Calculated properties

DFT (r2SCAN) predicts that calcium lead oxide (Ca₄PbO₅) (R3̄m) has a volume of the conventional unit cell (hexagonal axes) of 436.2 Å³, a number of atoms in the cell of 30 and a volume per atom of 14.54 Å³.
DFT (r2SCAN) predicts that LiNi2P2 (I4/mmm) has a volume of the conventional unit cell (10 atoms) of 127.4 Å³ and a volume per atom of 12.74 Å³.
DFT (r2SCAN) predicts that Ga₃Al₂AsNP₃ (C222₁) has a volume of the conventional unit cell (Z = 4) of 736.9 Å³.
DFT (r2SCAN) gives CdIn₂GeN₄ (I4̄2m) a volume of the conventional unit cell of 229.0 Å³, a number of atoms in the cell of 16 and a volume per atom of 14.31 Å³.
DFT (r2SCAN) gives InIr4Se8 (F-43m) a volume of the conventional unit cell of 1201 Å³, a number of atoms in the cell of 52 and a volume per atom of 23.10 Å³.
DFT (LDA) gives Mg2ZnO3 (P-3m1) a volume of the conventional unit cell of 55.26 Å³ and a number of atoms in the cell of 6.
hybrid DFT (HSE06) gives Ba2Ag2Al (Immm) a volume of the conventional unit cell of 313.0 Å³ and a number of atoms in the cell of 10.
DFT (r2SCAN) predicts that the Zr-V-Ag compound Zr₂VAg (P4/mmm) has a volume of the conventional unit cell of 78.40 Å³ and a number of formula units Z of 1.
DFT (r2SCAN) predicts that KHf2Sb2O (P4/mbm) has a volume of the conventional unit cell (12 atoms) of 313.6 Å³.
DFT (r2SCAN) gives AuCrS2 (P2/c) (remark: not the ground state) a volume of the conventional unit cell of 150.4 Å³ and a number of atoms in the cell of 8.
DFT (PBE) predicts that Cd3MgSe2Te2 (P3m1) has a volume of the conventional unit cell of 258.2 Å³, a number of formula units Z of 1 and a volume per atom of 32.28 Å³.
HISS gives the Ta-Ti-Nb-Al compound TaTi₂NbAl₄ (I4/mmm) a volume of the conventional unit cell of 779.4 Å³ and a number of atoms in the cell of 48.